First-principles data

crystal & symmetry & functional & total magnetic moment [μB per formula unit] \\
\hline
monoclinic Co$_7$Al$_3$ intermetallic & C2/m & r2SCAN & 10.59 \\